Computed values

PET-OMat-S (machine-learned potential) predicts that CdFeCoSb2P6O24 in R3, No. 146 has a cell volume (hexagonal axes) of 1373 Å³ and a number of atoms in the cell of 105. r²SCAN predicts that Ag12CuAu in Cmmm, No. 65 has a unit cell volume (28 atoms) of 474.0 Å³ and a volume per atom of 16.93 Å³. r²SCAN gives FeP4 (iron tetraphosphide) in C2221, No. 20 a cell volume of 281.6 Å³ and a number of atoms in the cell of 20. EAM (force field) gives W7Ta in C2/m, No. 12 a cell volume V (Z = 2) of 257.0 Å³ and a volume per atom of 16.06 Å³. HSE06 gives TlCuAu2S2 in P-31m, No. 162 a unit-cell volume (18 atoms) of 479.7 Å³ and a volume per atom of 26.65 Å³. rev-vdW-DF2 predicts that NbSnS2Se2 in P3m1, No. 156 has a volume of the conventional unit cell (6 atoms) of 136.6 Å³. PBEsol gives ZrGeO4 in I41/a a cell volume (Z = 4) of 248.9 Å³. r²SCAN gives Eu2Pd2Ag in C2/c, No. 15 a unit cell volume (Z = 4) of 459.0 Å³ and a volume per atom of 22.95 Å³. HSE06+D3 gives C6H14Fe2N4O4S2 in P-1 a cell volume of 347.6 Å³ and a number of formula units Z of 1. PBEsol gives VSnS4 in Cmmm, No. 65 a cell volume (12 atoms) of 241.9 Å³. TM gives Pb4SSeTe2 in P3m1 a volume of the unit cell of 304.0 Å³, a number of atoms in the cell of 8 and a volume per atom of 38.00 Å³. HSE06+D3 predicts that C14 HfAl2 in P63/mmc, No. 194 has a unit-cell volume (Z = 4) of 197.5 Å³. r²SCAN predicts that Zr13Rh7 in P3m1, No. 156 has a unit cell volume of 403.4 Å³ and a number of formula units Z of 1. r²SCAN gives Au3ZnGa2 in P4/mmm a cell volume V (6 atoms) of 100.8 Å³. PBEsol gives ZnIrBr6 in P-3 a unit cell volume of 613.3 Å³ and a number of formula units Z of 3. r²SCAN gives MgNb4O10 in P1, No. 1 a unit-cell volume of 177.2 Å³ and a number of formula units Z of 1. r2SCAN+rVV10 gives BaPdBi2 in Cmcm, No. 63 a cell volume of 488.5 Å³ and a number of formula units Z of 4. r2SCAN+U predicts that Cs2MoF4 in P4/mmm has a cell volume of 179.4 Å³ and a number of atoms in the cell of 7. r2SCAN+D4 gives NH4PBr4 in P-1, No. 2 a unit cell volume of 426.2 Å³, a number of atoms in the cell of 20 and a volume per atom of 21.31 Å³. PBEsol gives Zn3InScO6 in R3m, No. 160 a unit cell volume (hexagonal axes) of 411.9 Å³ and a number of formula units Z of 3. PBEsol predicts that SnSiGe2 in R3m, No. 160 has a unit cell volume (hexagonal axes) of 594.4 Å³, a number of formula units Z of 6 and a volume per atom of 24.77 Å³. r²SCAN predicts that Y3RhAl3Sn2 in P-62m has a unit cell volume of 196.0 Å³ and a number of formula units Z of 1. MACE-MPA-0 (machine-learned potential) predicts that Ti2CoNiSi2 in Pmn21, No. 31 has a unit cell volume of 158.2 Å³, a number of atoms in the cell of 12 and a volume per atom of 13.18 Å³. PET-OMAD-S (machine-learned potential) predicts that Sr2Cu6P5 in I4/mmm has a cell volume of 398.7 Å³, a number of atoms in the cell of 26 and a volume per atom of 15.34 Å³. r²SCAN gives Ge8Cd2SeS5Te4 in Cm, No. 8 a unit cell volume of 972.3 Å³ and a number of formula units Z of 2. AM05 predicts that SrNiZnGe2 in I4mm has a unit-cell volume of 186.0 Å³ and a number of atoms in the cell of 10. r²SCAN gives YNiLiSi2 in I-4m2, No. 119 a conventional cell volume (Z = 2) of 155.3 Å³ and a volume per atom of 15.53 Å³. MACE-MPA-0 (machine-learned potential) gives LiAlO2 (lithium aluminium oxide) in R-3m, No. 166 a cell volume (hexagonal axes, 12 atoms) of 120.5 Å³ and a volume per atom of 10.04 Å³. PBEsol gives Al7InP4As2Sb2 in Cm, No. 8 a cell volume V of 758.6 Å³ and a number of formula units Z of 2. r²SCAN gives V3AsTe3 in P63/m a unit cell volume (Z = 2) of 340.5 Å³. r²SCAN gives TiCuAl2 in P4/mmm, No. 123 a unit cell volume (Z = 1) of 57.80 Å³. r2SCAN+rVV10 gives Cs2NaRhCl6 in Fm-3m, No. 225 a volume of the conventional unit cell (Z = 4) of 1060 Å³.